{"compound": "monoclinic YBi24Ga7O48", "space_group": "No. 8", "method": "r2SCANh", "unit cell volume [Å³]": 2499, "number of formula units Z": 2, "volume per atom [Å³]": 15.62}
{"compound": "tetragonal Y2Sc2In2O", "space_group": "No. 139", "method": "DFT-PBEsol", "remark": "doubtful: it relaxed to a cell whose proportions differ from the given one's by over 8%", "unit cell volume (14 atoms) [Å³]": 303.5}
{"compound": "tetragonal BaCu2Sb2", "space_group": "No. 139", "method": "r2SCAN+rVV10", "unit cell volume [Å³]": 238.0, "number of formula units Z": 2}
{"compound": "BaSn5", "space_group": "P6/mmm", "method": "PET-OMAD-S (machine-learned potential)", "unit cell volume [Å³]": 174.5, "number of formula units Z": 1, "volume per atom [Å³]": 29.08}
{"compound": "hexagonal WSi2C3", "space_group": "No. 186", "method": "DFT-HSE06", "unit cell volume [Å³]": 133.2, "number of atoms in the cell": 12}
{"compound": "orthorhombic Fe3Ni3Pd2", "space_group": "No. 65", "method": "PET-OMat-S (machine-learned potential)", "unit-cell volume [Å³]": 198.5, "number of atoms in the cell": 16, "volume per atom [Å³]": 12.40}
{"compound": "tetragonal perovskite strontium stannate", "method": "rigid-ion Morse (force field)", "unit cell volume [Å³]": 267.6, "number of formula units Z": 4}
{"compound": "cubic InGa3Sb4", "space_group": "No. 215", "method": "DFT-r2SCAN", "conventional cell volume [Å³]": 243.2, "number of formula units Z": 1}
{"compound": "orthorhombic Ni2Pd4Ge3", "space_group": "No. 38", "method": "DFT-r2SCAN", "unit cell volume (Z = 2) [Å³]": 254.0}
{"compound": "trigonal Mo2WO9", "space_group": "No. 164", "method": "PET-OMAD-S (machine-learned potential)", "unit-cell volume [Å³]": 164.2, "number of atoms in the cell": 12}
{"compound": "trigonal WMo2Se6", "space_group": "No. 156", "method": "r2SCAN+rVV10", "conventional cell volume [Å³]": 191.5, "number of atoms in the cell": 9}
{"compound": "trigonal CsKZn2As2", "space_group": "No. 164", "method": "DFT-r2SCAN", "unit-cell volume [Å³]": 170.7, "number of formula units Z": 1}
{"compound": "rhombohedral boron trifluoride", "space_group": "No. 167", "method": "HSE06+D3", "unit cell volume (hexagonal axes) [Å³]": 349.4, "number of formula units Z": 6}
{"compound": "MgAg3Zn3", "space_group": "P63/m", "method": "DFT-r2SCAN", "cell volume V [Å³]": 223.7, "number of formula units Z": 2}
{"compound": "hexagonal TiCoSi", "space_group": "No. 189", "method": "PET-OMat-S (machine-learned potential)", "cell volume V [Å³]": 116.7, "number of formula units Z": 3}
{"compound": "trigonal NbMoS2Se2", "space_group": "No. 156", "method": "PBE+D3(BJ)", "cell volume V [Å³]": 114.8, "number of atoms in the cell": 6}
{"compound": "rhombohedral Ga3AlP4", "space_group": "No. 160", "method": "GFN1-xTB (tight binding)", "cell volume (hexagonal axes) [Å³]": 1066, "number of atoms in the cell": 48}
{"compound": "CaF2-type nickel disilicide", "method": "SevenNet-0 (machine-learned potential)", "cell volume V (Z = 4) [Å³]": 160.8, "volume per atom [Å³]": 13.40}
{"compound": "L10 MnIr", "method": "DFT-r2SCAN", "unit cell volume (2 atoms) [Å³]": 27.12, "volume per atom [Å³]": 13.56}
{"compound": "hexagonal Ge3Sn3N8", "space_group": "No. 174", "method": "DFT-PBEsol", "unit cell volume [Å³]": 198.7, "number of formula units Z": 1, "volume per atom [Å³]": 14.20}
{"compound": "hexagonal LiBeSb", "space_group": "No. 186", "method": "DFT-r2SCAN", "unit cell volume [Å³]": 101.8, "number of formula units Z": 2}
{"compound": "monoclinic FeCo5", "space_group": "No. 10", "method": "PET-OMat-S (machine-learned potential)", "cell volume V [Å³]": 66.08, "number of formula units Z": 1}
{"compound": "Ti7Ru3Al4", "space_group": "P4mm", "method": "MACE-MPA-0 (machine-learned potential)", "unit-cell volume [Å³]": 219.2, "number of formula units Z": 1, "volume per atom [Å³]": 15.66}
{"compound": "orthorhombic ZnWO3", "space_group": "No. 70", "method": "r2SCAN+U", "unit cell volume (240 atoms) [Å³]": 2810, "volume per atom [Å³]": 11.71}
{"compound": "monoclinic Li4P2Se6", "space_group": "No. 12", "method": "r2SCAN+D4", "cell volume (24 atoms) [Å³]": 510.7}
{"compound": "CuNbO3", "space_group": "R3c", "method": "r2SCANh", "unit cell volume (hexagonal axes, 30 atoms) [Å³]": 330.9}
{"compound": "tetragonal Mo5As4", "space_group": "No. 87", "method": "AM05", "unit cell volume [Å³]": 299.4, "number of atoms in the cell": 18}
{"compound": "orthorhombic BST50", "space_group": "No. 38", "method": "DFT-PBE", "unit cell volume [Å³]": 256.9, "number of atoms in the cell": 20}
{"compound": "monoclinic InGaS2", "space_group": "No. 8", "method": "r2SCAN+rVV10", "volume of the conventional unit cell [Å³]": 191.5, "number of formula units Z": 2}
{"compound": "rhombohedral IrTe6Cl3", "space_group": "No. 167", "method": "r2SCAN+rVV10", "unit cell volume (hexagonal axes) [Å³]": 1752, "number of formula units Z": 6, "volume per atom [Å³]": 29.20}
{"compound": "tetragonal lithium aluminum disulfide", "space_group": "No. 122", "method": "MS0", "cell volume V (16 atoms) [Å³]": 313.3, "volume per atom [Å³]": 19.58}
{"compound": "trigonal B3SbN2As2", "space_group": "No. 156", "method": "DFT (LDA)", "unit cell volume [Å³]": 99.63, "number of atoms in the cell": 8, "volume per atom [Å³]": 12.45}